Calculated properties

- TbB2C2 (space group P4/mbm): r²SCAN phonon-limited resistivity at 300 K along the best direction in r2SCAN, with any correction for spin-orbit coupling 16.19 μΩ cm